crystal & symmetry & case & theory & CBM depth below vacuum [eV] \\
\hline
ZnAs2 & P43212 & (001) surface, 9.7 Å film & HSEsol & 3.42 \\
K$_{2}$MoO$_{4}$ (potassium orthomolybdate) & C2/m & (100) face, terminated by K over O, 2 O, K and MoO, from the bulk band edges & HSE & -0.06 \\
Ba$_{2}$Sr$_{2}$P$_{2}$O (100) & I4/mmm & film 9.6 angstroms in thickness & GGA-PBEsol & 1.53 \\
Y$_{2}$CuFeO$_{6}$ (11$\bar{3}$) & P2$_{1}$/c & terminated by O over 3 O, from the bulk band edges & HSE & 5.00 \\
BaSr3O4 & Pm-3m & (110) surface, ending in half a plane of Sr2O2 over BaSrO2, from the bulk band edges & r²SCAN & 0.30 \\
Te$_{2}$Se (11$\bar{2}$0) & P6$_{3}$mc & terminated by Te$_{2}$Se over Te$_{2}$Se, from the bulk band edges & r²SCAN+rVV10 & 4.64 \\
KNaEuNbO$_{5}$ (100) & P4/nmm & terminated by 2 O over KNaEuNbO, from the bulk band edges & HSE & 1.78 \\
h-yttrium indate (21$\bar{3}$0) & - & terminated by a half layer of O over 0.5 In (out of YInO), a half layer of O, YIn$_{0.5}$O$_{2}$ (out of YInO$_{3}$) and YInO$_{3}$, from the bulk band edges & HSE & 2.93 \\